Q: What does DFT (r2SCAN) give for orthorhombic AgMg₂AlS₄ (Pmn2₁, No. 31)?
A: The unit cell volume is 352.6 Å³ and the number of formula units Z is 2.

Task: estimate the SevenNet-l3i5 (machine-learned potential) result for rhombohedral Hg₄ZnSe₅ (R3̄m, No. 166).
Answer: unit cell volume (hexagonal axes) 705.2 Å³ and number of atoms in the cell 30

Task: estimate the DFT (PBE) result for monoclinic CdCo₂O₃ (Cm, No. 8).
Answer: cell volume V 320.7 Å³ and number of formula units Z 4

Q: What does DFT (PBEsol) give for monoclinic Ba₂As₂O₇ (barium pyroarsenate) (C2/m, No. 12)?
A: The unit-cell volume (Z = 2) is 401.7 Å³.

Q: What does HSE06+D3 give for Zn(N3)2 (P21/c)?
A: The unit cell volume is 388.4 Å³ and the number of formula units Z is 4.

Task: estimate the MACE-MPA-0 (machine-learned potential) result for tetragonal CdZn₄Se₅ (I4̄m2, No. 119).
Answer: unit cell volume 498.4 Å³ and number of formula units Z 2

Q: What does DFT (r2SCAN) give for tetragonal TaVPd (P4/nmm, No. 129)?
A: The volume of the conventional unit cell (6 atoms) is 92.52 Å³.

Q: What does DFT (r2SCAN) give for tetragonal Ta₂Ni (I4/mmm, No. 139)?
A: The unit cell volume is 92.86 Å³ and the number of atoms in the cell is 6.

Task: estimate the rVV10 result for triclinic C₆H₇FO₃ (P1, No. 1).
Answer: cell volume V 137.0 Å³ and number of formula units Z 1

Task: estimate the PET-OMat-S (machine-learned potential) result for AgSn (I4/m).
Answer: volume of the conventional unit cell (Z = 8) 370.1 Å³ and volume per atom 23.13 Å³

Q: What does DFT (PBE) give for orthorhombic CSi₃ (Fmm2, No. 42)?
A: The volume of the conventional unit cell (Z = 4) is 251.7 Å³.

Task: estimate the r2SCAN+D4 result for trigonal Cu₃Te₂ (P3̄m1, No. 164).
Answer: volume of the conventional unit cell 96.21 Å³ and number of atoms in the cell 5